Calculated properties

We ran GGA-PBEsol on ordered Ti0.5Zr1.5NbN3 [P-6m2] and found that its lowest optical phonon frequency at Γ (imaginary shown as negative) is 76.02 1/cm, its phonon-induced electrical resistivity parallel to the basal plane at 300 K is 69.13 micro-ohm cm, its ρc (phonon-limited, 300 K) is 22.12 micro-ohm cm, its electron-phonon coupling strength λ is 0.499 and its conduction-electron mean free path at 300 K is 3.910 nm. We ran PET-OMat-S (machine-learned potential) on TiNi3 [Pmmn] and found that its lowest optical phonon frequency at Γ (imaginary shown as negative) is 118.4 1/cm. When ordered Mg0.75Cd0.25 [Fm-3m] is calculated with SOGGA, the lowest optical phonon frequency at Γ (imaginary shown as negative) is 116.5 1/cm. We ran GGA-PBEsol on KLiSnS2 [C2/m] (P = 3 GPa) and found that its lowest optical phonon frequency at Γ (imaginary shown as negative) is 26.93 1/cm. When CuSnBi [F-43m] (P = 3 GPa) is calculated with HSE06 hybrid DFT, the lowest optical phonon frequency at Γ (imaginary shown as negative) is 76.53 1/cm. We ran PET-OMAD-S+D3(BJ) (machine-learned potential) on ordered InP0.4As0.2Sb0.4 [I-4m2] and found that its lowest optical phonon frequency at Γ (imaginary shown as negative) is 30.05 1/cm. We ran r²SCAN+rVV10 on Ge6SSeTe4 [P3m1] and found that its lowest optical phonon frequency at Γ (imaginary shown as negative) is 31.98 1/cm. When SbTe [I4/mmm] is calculated with GGA-PBEsol, the lowest optical phonon frequency at Γ (imaginary shown as negative) is 57.44 1/cm.